DFT-LDA predicts that Mo2 S5 Te1 W1 in P3m1 (-0.5% biaxial strain in the (0001) plane) has an E_strained − E_unstrained of 0.702 meV per atom and a direction-averaged in-plane stress σip (positive for tension) of -1.308 GPa.

r2SCAN+rVV10 gives Cl6 K1 Tc1 Tl1 in P-31c an E above hull of 91 meV per atom, an E_coh per atom of 3.36 eV per atom, a ρ of 3.43 g/cm3 and a formation energy with SOC of -1.362 eV per atom.